Calculated properties

We ran HSE06 on monoclinic Mg₂Sn₃O₈ (space group C2/m) and found that its calculated least direct gap is 4.37 eV, its calculated band gap with spin-orbit coupling is 4.17 eV and its calculated least direct gap with spin-orbit coupling is 4.37 eV.

When monoclinic ordered AgTe₀.₅S₁.₅ (space group C2/c) is calculated with HSE06, the calculated least direct gap is 0.51 eV, the calculated band gap with spin-orbit coupling is 0.49 eV and the calculated least direct gap with spin-orbit coupling is 0.49 eV.

When PuBrCl2 (space group Cc) is calculated with HSE06, the calculated least direct gap is 3.28 eV.

When tetragonal MgIn₂F₄ (space group I4/mmm) is calculated with HSE06, the calculated least direct gap is 3.43 eV and the calculated band gap with spin-orbit coupling is 3.36 eV.

We ran HSE06 on monoclinic BiInS (space group C2/m) and found that its calculated least direct gap is 0.82 eV.

We ran r2SCAN+rVV10 on C6H6ClN (space group Pnma) and found that its calculated least direct gap is 2.83 eV.

When LiNbO2F2 (space group P21) is calculated with r2SCANh, the calculated least direct gap is 4.58 eV, the calculated band gap with spin-orbit coupling is 4.53 eV, the density is 4.16 g/cm³ and the energy above competing phases is 46 meV/atom.

When eldfellite-type NaV(SO₄)₂ is calculated with HSE06, the calculated least direct gap is 3.24 eV.

When triclinic C₃H₆N₈Na₂O₄ (space group P-1) is calculated with HSE06, the calculated least direct gap is 4.45 eV and the calculated band gap with spin-orbit coupling is 4.36 eV.

We ran r2SCAN on monoclinic CsRbMgPb (space group P2₁/m) and found that its calculated least direct gap is 0.40 eV and its calculated band gap with spin-orbit coupling is 0.22 eV.

When orthorhombic Ag₇S₂BrCl₂ (space group Imm2) is calculated with r2SCAN, the calculated least direct gap is 1.59 eV.

We ran HSE06 on rhombohedral Al₃CrO₆ (space group R3) and found that its calculated least direct gap is 5.65 eV.